- Nowotny–Juza lithium zinc arsenide: DFT-PBEsol unit cell volume 203.5 Å³, number of formula units Z 4
- Nb2Pt3Zn (space group P4/mmm): DFT-HSE06 volume of the conventional unit cell 92.38 Å³, number of formula units Z 1
- Ni5Cu4Ge2Sb (space group P3m1): MACE-MPA-0 (machine-learned potential) (remark: doubtful: the cells may differ in a second way, such as a distortion that only some of them made, so their differences needn't come from the stated change) unit cell volume 151.5 Å³, number of formula units Z 1, volume per atom 12.63 Å³
- Ni2TiIn (space group Fm-3m): DFT-r2SCAN cell volume V (16 atoms) 223.2 Å³
- Y3Sc2InN6 (space group C2/m): r2SCAN+D3(BJ) volume of the conventional unit cell 315.7 Å³, number of atoms in the cell 24
- Ge3C (space group P-4m2): DFT-r2SCAN unit cell volume 67.81 Å³, number of formula units Z 1, volume per atom 16.95 Å³
- Th4PaO10 (space group I4/m): DFT-r2SCAN cell volume (30 atoms) 435.0 Å³
- Sr5Ca (space group Pmmn): DFT-r2SCAN unit cell volume 653.0 Å³, number of atoms in the cell 12